Q: What does r2SCAN give for RuTiW2 (Immm)?
A: The resistivity ρ at 300 K is 11.0 μΩ cm.

Task: estimate the r2SCAN result for RhSiZr (Pnma).
Answer: resistivity ρ at 300 K 74.0 μΩ cm

When NbC (Fm-3m) is measured, the resistivity is 50 μΩ cm (298 K, approximate value, very pure stoichiometric carbide).
Q: What does r2SCAN give for rock-salt NbC (Fm-3m)?
A: The resistivity ρ at 300 K is 23.3 μΩ cm.

Q: What does PBEsol give for Sc2Si (P-62m) (remark: doubtful)?
A: The resistivity ρ at 300 K is 118.8 μΩ cm.

Task: estimate the r2SCAN result for Hf2S (P-3m1).
Answer: resistivity ρ at 300 K 23.0 μΩ cm

Q: What does r2SCAN give for Ti6O (Cmmm)?
A: The resistivity ρ at 300 K is 44.0 μΩ cm.

In the lab, PtGe2 (Pnnm) shows a resistivity of 28.2 μΩ cm.
Task: estimate the r2SCAN result for PtGe2 (Pnnm).
Answer: resistivity ρ at 300 K 28.0 μΩ cm

Q: What does PBEsol give for CdPd2Sr2 (Immm)?
A: The resistivity ρ at 300 K is 10.6 μΩ cm.

Task: estimate the r2SCAN result for PdPtSb2 (P-3m1).
Answer: resistivity ρ at 300 K 19.0 μΩ cm

Task: estimate the PBEsol + spin-orbit coupling result for Ca6IrSr2 (Fm-3m).
Answer: resistivity ρ at 300 K 28.0 μΩ cm

Q: What does PBEsol give for Sc3PtZn2 (P-3m1)?
A: The resistivity ρ at 300 K is 46.0 μΩ cm.

Q: What does PBEsol give for ordered Zr0.5Ti0.5Te2 (P2/m)?
A: The resistivity ρ at 300 K is 49.2 μΩ cm.